- Sr2TiO(PO4)2 (space group Cc), Cl on O's site, site 4a at 0.0 0.21 0.0: r2SCAN with HSE06 band edges (remark: further charges may be stable) (+1/0) defect level above the top of the valence band 3.49 eV, (+1/0) defect level below the bottom of the conduction band 1.05 eV
- 4H-SiC (space group P63mc), B on C's site next to B on Si's site: r2SCAN (remark: at or just beyond a band edge in HSE06) (+1/0) defect level above the top of the valence band -0.17 eV